1. Sr2CaZn2 (space group P4/mbm): DFT-r2SCAN (remark: metallic, and in good metals electrons carry most of the heat) K/G 2.39, longitudinal wave speed c_L 3.36 km s⁻¹, S-wave velocity V_S 1.74 km s⁻¹, Debye sound velocity v_D 1.95 km s⁻¹, θ_D 180 K, minimum lattice thermal conductivity 0.37 W/m-K
2. C20H25NO4 (space group P1): r2SCAN + SOC hole-band spin splitting 0.00 meV, conduction-band spin splitting 0.00 meV
3. GaAl2N3 (space group P4/nmm), at 10 gigapascals: DFT-r2SCAN lowest zone-centre optic mode frequency (negative when imaginary) 158.4 cm^-1, directionally averaged lattice thermal conductivity κ_L at room temperature 32.36 W/m-K, lattice contribution to the thermal conductivity normal to the c axis at room temperature 36.83 W/m-K, lattice contribution to the c-axis thermal conductivity at room temperature 23.42 W/m-K, lattice thermal conductivity (κ_xx + κ_yy + κ_zz)/3 at room temperature with one isotope per element 32.62 W/m-K
4. MgScPtCu (space group F-43m): DFT-r2SCAN (remark: without LO-TO splitting) highest phonon wavenumber at q = 0 (without LO–TO splitting) 286 cm^-1
5. CeClF3 (space group C2/m): DFT-r2SCAN energy above hull (E_hull) 56 meV per atom, atomization energy per atom 5.08 eV per atom, calculated density 4.37 g/cm^3
6. Ba2NiCuAs2 (space group P-6m2): DFT-r2SCAN R at λ = 450 nm 27 %, R at λ = 550 nm 35 %, R at λ = 633 nm 33 %, R at λ = 650 nm 32 %
7. sapphire (Al2O3), Zr incorporated on the Al sublattice (ZrAl), at the chemical potential limit most favorable to the defect: r2SCAN with HSE06 band edges defect formation energy at the valence band maximum (q = +1) -2.56 eV, defect formation energy at the valence band maximum (q = 0) 3.71 eV, defect formation energy at the valence band maximum (q = -1) 11.16 eV, defect formation energy at the valence band maximum (q = -2) 19.34 eV, defect formation energy at the valence band maximum (q = -3) 27.86 eV
8. NbSe2 bilayer (space group No. 160): r2SCAN+rVV10 out-of-plane interlayer stiffness 74.6 GPa/nm, shear-mode force constant per unit area 17.2 GPa/nm, interlayer distance between facing atomic planes 3.11 Å
9. Ni14ZnGa (space group Amm2): DFT-r2SCAN (ρλ)_max (worst transport axis) 10.9 ×10⁻¹⁶ Ω m², spin polarization P of the electric current 49 %
10. InAsSe3 (space group Cmc21), In on the As site (InAs), at the chemical potential limit most favorable to the defect: r2SCAN+rVV10 with HSE06 band edges (remark: further charges may be stable) energy of defect formation with the Fermi level at the gap centre 0.04 eV
11. Cu2BeSnSe4 (space group I-4), Al on Sn's site, in the growth that favours it most: r2SCAN with HSE06 band edges energy of defect formation with the Fermi level at the gap centre 0.17 eV
12. η-Ti4Fe2O: DFT-r2SCAN compression modulus 159 GPa